r2SCAN meta-GGA run on Ir2 Ni1 (Immm, no. 71) finished: volume of the unit cell = 78.22 Å³, number of atoms in the cell = 6, volume per atom = 13.04 Å³
r2SCAN meta-GGA run on Ba2 Mo1 N2 (P1̄, no. 2) finished: cell volume V (60 atoms) = 1468 Å³
DFT-LDA run on Bi1 O6 Ra2 Sc1 (Fm3̄m, no. 225) finished: volume of the conventional unit cell = 590.1 Å³, number of formula units Z = 4, volume per atom = 14.75 Å³
r2SCAN meta-GGA run on C1 Cr1 Ta1 Zr1 (P6̄m2, no. 187) finished: cell volume (8 atoms) = 119.0 Å³
PET-MAD-S 1.6 (machine-learned potential) run on Ga1 Hf1 Zr4 (P4/mmm, no. 123) finished: unit cell volume = 130.4 Å³, number of formula units Z = 1, volume per atom = 21.73 Å³
r2SCAN meta-GGA run on As2 Cd2 Sr1 (P3̄m1, no. 164) finished: unit cell volume = 129.3 Å³, number of formula units Z = 1
HSEsol run on SrHfO3 (Pnma) finished: volume of the unit cell = 266.6 Å³, number of atoms in the cell = 20
r2SCAN meta-GGA run on SrPd2Zn3 (P6/mmm) finished: unit-cell volume (Z = 1) = 109.9 Å³